monoclinic Ge1 Na1 O5 Ta1 in C2/c, no. 15; r²SCAN; strongest infrared line wavenumber 525 cm⁻¹; maximum IR mode intensity 1538 km/mol; combined IR intensity of all vibrational modes 9287 km/mol; maximum polar LO phonon wavenumber 909 cm⁻¹
hexagonal Cu1 La3 S7 Si1 in P6$_{3}$, no. 173; r²SCAN; strongest infrared line wavenumber 251 cm⁻¹; maximum IR mode intensity 1565 km/mol; combined IR intensity of all vibrational modes 5461 km/mol; maximum polar LO phonon wavenumber 560 cm⁻¹